DFT results

Formula; Symmetry; Theory; Unit cell volume [Å³]; Number of atoms in the cell; Volume per atom [Å³]
barium zincate (BaZnO2); Pna21, No. 33; LDA; 261.2; 16; 16.32